Sc4Y3LaO12 [No. 6], n-type carriers by r²SCAN+SOC => thermoelectric power at 900 K and a carrier density of 1e+18 cm⁻³ -782 μV/K, thermoelectric power at 900 K and a carrier density of 1e+19 cm⁻³ -584 μV/K, thermoelectric power at 900 K and a carrier density of 1e+20 cm⁻³ -386 μV/K, thermoelectric power at 900 K and a carrier density of 1e+21 cm⁻³ -193 μV/K
MgRh2In2 [P4/mbm] by DFT-r2SCAN => indium electric field gradient (V_zz) -8.56 ×10²¹ V/m², asymmetry parameter η of the In EFG tensor 0.57, magnitude of C_Q(In) 160 MHz, In NQR frequency ν_NQR (highest line) 25.9 MHz
In0.5Al0.5P/In0.25Ga0.75P on GaAs(110) by HSE06+SOC => band offset VBM(In0.5Al0.5P) − VBM(In0.25Ga0.75P) -0.329 eV, theoretical energy gap of In0.5Al0.5P 2.168 eV, theoretical energy gap of In0.25Ga0.75P 1.899 eV
Lu on amorphous HfO2 by DFT-r2SCAN (remark: a learned potential made the glass; this method failed a lab check: effective work function on HfO₂) => effective workfunction Φ_eff 3.35 eV
Mo2MnMgO8 [No. 3], (010)-plane biaxial strain: +0.5% by PBEsol+DMFT => largest long-lived d-shell local moment in the paramagnetic state 4.775 Bohr magnetons, maximum equal-time d-shell moment 4.800 Bohr magnetons
SnRh2Sb [No. 26] by DFT-r2SCAN => optical absorption per unit volume of a small spherical particle in water between 400 and 700 nm 13 μm²/μm³, optical absorption per unit volume of a small spherical particle in water between 700 and 1350 nm 3.4 μm²/μm³
SrTiO3 [Imma], interstitial Ti by r²SCAN with HSE06 band edges (remark: further charges may be stable; By its imaginary polar vibration the perfect crystal would distort at 0 K, and these numbers are for the undistorted form) => (4+/3+) level relative to the valence band maximum 2.64 eV
Al3Fe4Ge [No. 123] by DFT-r2SCAN => largest magnetic moment from the spin density integrated over an atomic sphere 2.17 Bohr magnetons
strontium metasilicate (SrSiO3) [No. 19] by DFT-HSE06 => theoretical band gap 6.48 eV
AlCdCuTe3 [No. 8] by DFT-HSE06 => minimum direct CB1–CB2 splitting near the CBM (HSE06, up to 5 eV) 0.83 eV
L12 Ni3Ge, double counting: fixed, bands: pbesol, kelvin: 600 by PBEsol+DMFT at 600 K with a fixed double counting => share of the density of states projected onto magnetic ions at the poorer gap edge in dynamical mean-field theory (0 if there is no gap or a wide band sets it) 0.00 %
Al5Fe3 [No. 123] by DFT-r2SCAN (remark: metallic, and in good metals electrons carry most of the heat) => Pugh ratio (K/G) 1.18, longitudinal elastic wave velocity (v_l) 7.27 km s⁻¹, sound velocity v_T (shear mode) 4.58 km s⁻¹, average sound speed v_avg 5.04 km s⁻¹, Debye temperature 647 K, theoretical minimum κ_L 1.7 W/mK
ordered Cd0.5Zn0.5SnO2 [No. 6] by rSCAN => hole effective mass (harmonic mean over directions) 0.755 m₀
PtP2O6F2 [P-3], holes by r²SCAN+SOC (remark: The holes are so heavy that they may hop rather than move in bands, which the calculation assumes) => thermoelectric power at 600 K and a carrier density of 1e+18 cm⁻³ 875 μV/K, thermoelectric power at 600 K and a carrier density of 1e+19 cm⁻³ 677 μV/K, thermoelectric power at 600 K and a carrier density of 1e+20 cm⁻³ 478 μV/K, thermoelectric power at 600 K and a carrier density of 1e+21 cm⁻³ 278 μV/K
BiFeCr2O8 [C2/m] by r²SCAN+U => site-resolved magnetic moment (Fe) 3.96 Bohr magnetons, site-resolved magnetic moment (Cr) -1.72 Bohr magnetons
AlMg3 [No. 139] by DFT-r2SCAN => theoretical band gap 0.00 eV
Fe2P5O16 [No. 13] by r²SCAN, for its lowest face => γ_s 0.49 J m-2, Φ 8.38 eV
V5Si3 [I4/mcm] by r²SCAN+rVV10 => formation energy from the elements -0.64 eV/atom; vs expt.: formation enthalpy = -400 kJ/mol, or -0.52 eV/atom (298 K)
GaBa2AsTe5 [No. 62] by r²SCAN+rVV10 => Te 5p electron count per atom (filled states) 4.7, mean energy of the filled tellurium 5p states measured from the valence band edge -1.55 eV
TiB2(0001)/Ta3N5(001) stack by r²SCAN+rVV10 => minimum distance across the interface d_min 1.98 angstrom, interfacial dipole shift 1.73 eV
Ni3(PO4)2 [Cmce] by r²SCAN+U (remark: the magnetic order is undecided) => total magnetic moment per atom 0.15 μ_B/atom
Ti3MoIn2 [Cmmm] by r²SCAN+SOC => near-Fermi-level density of states (DOS, window half-width ≈ 0.2 eV) 0.381 states/eV per atom
La3CAs [No. 221] by DFT-PBEsol => bulk modulus K 68 GPa
(001) PdRb2O2 surface [No. 71] by DFT-r2SCAN => surface energy per unit area 0.42 J m-2